DFT results

formula; space group; case; method; result; observed
Sc2Mn12P7; P-6; -; r²SCAN; "energy above the hull (EAH) 3 meV/atom; cohesive energy per atom 4.10 eV atom⁻¹; electronic DOS g(EF) 0.46 per eV per atom; unenhanced Sommerfeld coefficient γ 22.9 mJ/(mol K²); calculated density 5.85 g/cm3"; -
Hf₂FeGe₂; C2/m, monoclinic; -; r²SCAN; "energy above the hull (EAH) 40 meV/atom; cohesive energy per atom 5.60 eV atom⁻¹; electronic DOS g(EF) 0.40 per eV per atom; unenhanced Sommerfeld coefficient γ 4.70 mJ/(mol K²); calculated density 11.1 g/cm3; spin-orbit-corrected formation energy per atom -0.571 eV atom⁻¹"; -
manganese disilicide (MnSi₂); P6₄22, hexagonal; in the VSi₂ lattice; PBEsol+DMFT; Sommerfeld parameter γ 15.915 mJ/(mol K²); -
Nb4MnRu5; C2/m; -; r²SCAN; "energy above the hull (EAH) 95 meV/atom; cohesive energy per atom 6.26 eV atom⁻¹; electronic DOS g(EF) 0.69 per eV per atom; unenhanced Sommerfeld coefficient γ 16.3 mJ/(mol K²); calculated density 10.05 g/cm3"; -
IrCoAl₂; P4/mmm, tetragonal; biaxial ε∥ = +1%, (001) plane; PBEsol+DMFT; Sommerfeld parameter γ 5.992 mJ/(mol K²); -
AgMg₂GaTe₄; I-42m, tetragonal; -; r²SCAN+rVV10; "phonon entropy at 50 K 64.8 J/(mol K); phonon entropy at 100 K 144.0 J/(mol K); phonon entropy at 200 K 256.8 J/(mol K); phonon entropy at 298 K 330.4 J/(mol K); phonon entropy at 600 K 466.4 J/(mol K); phonon entropy at 1000 K 567.2 J/(mol K)"; -
YAlB₂O₆; C2/c, monoclinic; -; r²SCAN, harmonic, at constant volume; constant-volume heat capacity at 298 K (r2SCAN, harmonic approximation) 146 J/(mol K); -
titanium(II) selenide (TiSe); P4/mmm, tetragonal; -; r²SCAN; "average linear CTE at room temperature 17.73 ppm/K; Grüneisen parameter at room temperature 2.695; Cp(300 K) 50.28 J/(mol K); S at 298.15 K 68.42 J/(mol K)"; -
Ba₆PdAu; P-31c, trigonal; -; r²SCAN; "energy above the hull (EAH) 3 meV/atom; cohesive energy per atom 2.86 eV atom⁻¹; electronic DOS g(EF) 0.69 per eV per atom; unenhanced Sommerfeld coefficient γ 12.96 mJ/(mol K²); calculated density 4.46 g/cm3; spin-orbit-corrected formation energy per atom -0.388 eV atom⁻¹"; -
CaIn₃Pd₄; Im-3m, cubic; -; GGA-PBEsol; "average linear CTE at room temperature 18.31 ppm/K; Grüneisen parameter at room temperature 2.783; Cp(300 K) 204.56 J/(mol K); S at 298.15 K 342.24 J/(mol K)"; -
La2GaSn; P21/m; -; r²SCAN; "energy above the hull (EAH) 24 meV/atom; cohesive energy per atom 4.33 eV atom⁻¹; electronic DOS g(EF) 0.44 per eV per atom; unenhanced Sommerfeld coefficient γ 4.12 mJ/(mol K²); calculated density 6.39 g/cm3; spin-orbit-corrected formation energy per atom -0.841 eV atom⁻¹"; -
NiTiF₆; R-3, rhombohedral; -; r²SCAN+U, quasi-harmonic to first order, at constant pressure, with the electrons' part, if any; heat capacity at constant pressure at room temperature (r2SCAN+U) 165.6 J/(mol K); -
Ti6PdAg; Pm-3; -; PET-OMAD-S (machine-learned potential); "lowest q = 0 optical phonon frequency ν_opt (minus sign if imaginary) 125.5 1/cm; average linear CTE at room temperature 11.04 ppm/K; Grüneisen parameter at room temperature 1.695; Cp(300 K) 191.36 J/(mol K); S at 298.15 K 255.52 J/(mol K)"; -
Sc₅Mg₄; I4/mmm, tetragonal; -; r²SCAN; "energy above the hull (EAH) 46 meV/atom; cohesive energy per atom 2.99 eV atom⁻¹; electronic DOS g(EF) 0.92 per eV per atom; unenhanced Sommerfeld coefficient γ 19.62 mJ/(mol K²); calculated density 2.48 g/cm3"; -
U₃VSb₅; P6₃/mcm, hexagonal; -; r²SCAN; "energy above the hull (EAH) 0.0 meV/atom; cohesive energy per atom 4.36 eV atom⁻¹; electronic DOS g(EF) 0.59 per eV per atom; unenhanced Sommerfeld coefficient γ 12.51 mJ/(mol K²); calculated density 9.93 g/cm3; spin-orbit-corrected formation energy per atom -0.597 eV atom⁻¹"; -
ZrNiCu; Cmcm, orthorhombic; -; r²SCAN; "energy above the hull (EAH) 0.0 meV/atom; cohesive energy per atom 5.09 eV atom⁻¹; electronic DOS g(EF) 0.53 per eV per atom; unenhanced Sommerfeld coefficient γ 3.75 mJ/(mol K²); calculated density 8.02 g/cm3"; -
divanadium trisulfate (V₂(SO₄)₃); C2/c, monoclinic; -; r²SCAN+U; "Cv(50 K) 39 J/(mol K); Cv(100 K) 107 J/(mol K); Cv(200 K) 204 J/(mol K); Cv(298 K) 267 J/(mol K); Cv(600 K) 360 J/(mol K); Cv(1000 K) 398 J/(mol K)"; -
TiTaNb; P3m1, trigonal; -; PBEsol+DMFT; Sommerfeld parameter γ 11.316 mJ/(mol K²); -
high-pressure clinoenstatite (magnesium metasilicate) (MgSiO3); -; -; r²SCAN; "phonon entropy at 50 K 1.5 J/(mol K); phonon entropy at 100 K 9.0 J/(mol K); phonon entropy at 200 K 36.0 J/(mol K); phonon entropy at 298 K 63.5 J/(mol K); phonon entropy at 600 K 130.5 J/(mol K); phonon entropy at 1000 K 188.5 J/(mol K)"; MgSiO3 (enstatite, Pbca): standard entropy = 66.3 J/(mol K) (298.15 K)
Pd5ZnP; P4/mmm; -; r²SCAN; "Cv(50 K) 56.0 J/(mol K); Cv(100 K) 115.5 J/(mol K); Cv(200 K) 154.7 J/(mol K); Cv(298 K) 164.5 J/(mol K); Cv(600 K) 172.2 J/(mol K); Cv(1000 K) 173.6 J/(mol K)"; -
WCo2Pt; Cmcm; -; PBEsol+DMFT; Sommerfeld parameter γ 5.488 mJ/(mol K²); -
Mo₆Mn₆C; Fd-3m, cubic; -; r²SCAN; "energy above the hull (EAH) 76 meV/atom; cohesive energy per atom 4.63 eV atom⁻¹; electronic DOS g(EF) 0.85 per eV per atom; unenhanced Sommerfeld coefficient γ 26.0 mJ/(mol K²); calculated density 8.80 g/cm3"; -
keutschite (AgCu₂AsS₄); -; -; r²SCAN; "phonon entropy at 50 K 41.6 J/(mol K); phonon entropy at 100 K 102.4 J/(mol K); phonon entropy at 200 K 202.4 J/(mol K); phonon entropy at 298 K 272.0 J/(mol K); phonon entropy at 600 K 405.6 J/(mol K); phonon entropy at 1000 K 506.4 J/(mol K)"; -
Y6SnSe2S3; C2/m; -; r²SCAN; "energy above the hull (EAH) 38 meV/atom; cohesive energy per atom 5.43 eV atom⁻¹; electronic DOS g(EF) 0.31 per eV per atom; unenhanced Sommerfeld coefficient γ 8.8 mJ/(mol K²); calculated density 5.32 g/cm3; spin-orbit-corrected formation energy per atom -1.942 eV atom⁻¹"; -
TaCo₂Al; Fm-3m, cubic; (110)-oriented surface, 4.2 Å thick; PBEsol+DMFT; Sommerfeld parameter γ 13.024 mJ/(mol K²); -
MoSi₁₅C₁₆; I-43m, cubic; element: Mo; a learned potential, harmonic, on a structure that the potential relaxed and DFT didn't; "ω_upper/ω_lower of the lowest phonon gap (MLIP, 1 if none) 1.13; MLIP zero-point energy E_ZPE 108.9 meV/atom; vibrational entropy at 298 K from a machine-learning potential 288 J/(mol K); Mo phonon band center (MLIP) 201 1/cm; single-axis rms vibrational amplitude of molybdenum at 298 K with a machine learning interatomic potential 0.057 Å"; -
Ca5LaIn3; P63/mcm; -; r²SCAN; "energy above the hull (EAH) 60 meV/atom; cohesive energy per atom 2.83 eV atom⁻¹; electronic DOS g(EF) 1.01 per eV per atom; unenhanced Sommerfeld coefficient γ 21.51 mJ/(mol K²); calculated density 3.94 g/cm3"; -
TiSnPtSe₆; P312, trigonal; P = 3 GPa; PBEsol+DMFT; Sommerfeld parameter γ 2.097 mJ/(mol K²); -
RbMnSe₂; I-4m2, tetragonal; -; r²SCAN+rVV10; "energy above the hull (EAH) 130 meV/atom; cohesive energy per atom 3.40 eV atom⁻¹; electronic DOS g(EF) 0.42 per eV per atom; unenhanced Sommerfeld coefficient γ 3.92 mJ/(mol K²); calculated density 4.47 g/cm3"; -
ErNi2Al3; P6/mmm; -; r²SCAN; "energy above the hull (EAH) 0.0 meV/atom; electronic DOS g(EF) 0.35 per eV per atom; unenhanced Sommerfeld coefficient γ 4.92 mJ/(mol K²); calculated density 6.56 g/cm3"; -
Sc₃Rh₂Pt; P4/mmm, tetragonal; biaxial ε∥ = -3%, (001) plane; PBEsol+DMFT; Sommerfeld parameter γ 4.812 mJ/(mol K²); -
W₃B₂; P4/mbm, tetragonal; -; r²SCAN; "energy above the hull (EAH) 34 meV/atom; cohesive energy per atom 7.53 eV atom⁻¹; electronic DOS g(EF) 0.40 per eV per atom; unenhanced Sommerfeld coefficient γ 4.70 mJ/(mol K²); calculated density 16.58 g/cm3; spin-orbit-corrected formation energy per atom -0.258 eV atom⁻¹"; -